Simulation summary

CaP₄ (space group P2₁/c), neutral P vacancy (VP) (3-fold site), 30-atom simulation cell / DFT-HSE06 / average outward displacement of the defect's nearest neighbors: -0.202 Å / largest host-atom relaxation distance: 0.799 Å
HfZr₃SeTe₇ (space group Pm), neutral Te vacancy (VTe) (site 4 of 7), 24-atom simulation cell / r2SCAN+D3(BJ) / average outward displacement of the defect's nearest neighbors: 0.045 Å / largest host-atom relaxation distance: 0.071 Å
Sr₅MgZn₂ (space group Fmmm), neutral Mg vacancy (VMg), 32-atom simulation cell / DFT-r2SCAN / average outward displacement of the defect's nearest neighbors: 0.005 Å / largest host-atom relaxation distance: 0.195 Å
Au₄In (space group C2/m), neutral Au on the In site (AuIn), 30-atom simulation cell / DFT-r2SCAN / average outward displacement of the defect's nearest neighbors: -0.007 Å / largest host-atom relaxation distance: 0.026 Å
Ru₂RhCoAl₄ (space group R-3m), neutral Al on the Rh site (AlRh), 32-atom simulation cell / DFT-r2SCAN / average outward displacement of the defect's nearest neighbors: 0.086 Å / largest host-atom relaxation distance: 0.089 Å
CsRb3K2Bi2 (space group P3m1), neutral K-on-Rb antisite (next to 4 Bi, 1 Cs, 3 K and 3 Rb), 32-atom cell / DFT-HSE06 / average outward displacement of the defect's nearest neighbors: -0.025 Å / largest host-atom relaxation distance: 0.076 Å
Ge₂Si₂C (space group Cm), neutral C vacancy (VC) (site 1 of 2), 50-atom simulation cell / DFT-r2SCAN / average outward displacement of the defect's nearest neighbors: -0.175 Å / largest host-atom relaxation distance: 0.888 Å
MgCdSTe (space group P3m1), neutral Cd on the Te site (CdTe) (site 1 of 3), 36-atom simulation cell / DFT-PBEsol / average outward displacement of the defect's nearest neighbors: 0.002 Å / largest host-atom relaxation distance: 0.867 Å
Ta₂MoRh₉ (space group P4/mmm), neutral Ta vacancy (VTa), 48-atom simulation cell / DFT-r2SCAN / average outward displacement of the defect's nearest neighbors: -0.004 Å / largest host-atom relaxation distance: 0.084 Å
VCr₃ (space group P4/mmm), neutral vanadium vacancy (Vac_V), 32-atom simulation cell / DFT-r2SCAN / average outward displacement of the defect's nearest neighbors: -0.054 Å / largest host-atom relaxation distance: 0.054 Å